First-principles data

crystal & symmetry & theory & result \\
\hline
ScSeS & C2/m & r2SCAN meta-GGA & ⟨q$_{Bader}$⟩(Sc) 1.85 e; ⟨q$_{Bader}$⟩(Se) -0.58 e; ⟨q$_{Bader}$⟩(S) -1.27 e \\
LaY2Ag2Al7 & R-3m & r2SCAN meta-GGA & ⟨q$_{Bader}$⟩(La) 1.41 e; ⟨q$_{Bader}$⟩(Y) 1.42 e; ⟨q$_{Bader}$⟩(Ag) -1.30 e; ⟨q$_{Bader}$⟩(Al) -0.24 e \\
Sc2NiRu5B2 & P4/mbm & r2SCAN meta-GGA & ⟨q$_{Bader}$⟩(Sc) 1.58 e; ⟨q$_{Bader}$⟩(Ni) -0.14 e; ⟨q$_{Bader}$⟩(Ru) -0.46 e; ⟨q$_{Bader}$⟩(B) -0.37 e \\
Ag$_2$MnPuO$_6$ & P-1 & r2SCAN+U & ⟨q$_{Bader}$⟩(Ag) 0.76 e; ⟨q$_{Bader}$⟩(Mn) 1.90 e; ⟨q$_{Bader}$⟩(Pu) 2.70 e; ⟨q$_{Bader}$⟩(O) -1.02 e \\
Ta$_2$Ru$_5$As & Pbam & r2SCAN meta-GGA & ⟨q$_{Bader}$⟩(Ta) 1.46 e; ⟨q$_{Bader}$⟩(Ru) -0.54 e; ⟨q$_{Bader}$⟩(As) -0.21 e \\
Ru$_2$TiAl & P4/mmm & r2SCAN meta-GGA & ⟨q$_{Bader}$⟩(Ru) -1.70 e; ⟨q$_{Bader}$⟩(Ti) 1.47 e; ⟨q$_{Bader}$⟩(Al) 1.92 e \\
Y5ScIn6 & Immm & r2SCAN meta-GGA & ⟨q$_{Bader}$⟩(Y) 1.39 e; ⟨q$_{Bader}$⟩(Sc) 1.34 e; ⟨q$_{Bader}$⟩(In) -1.38 e \\
TiAgZn4 & P6/mmm & r2SCAN meta-GGA & ⟨q$_{Bader}$⟩(Ti) 1.29 e; ⟨q$_{Bader}$⟩(Ag) -0.39 e; ⟨q$_{Bader}$⟩(Zn) -0.23 e \\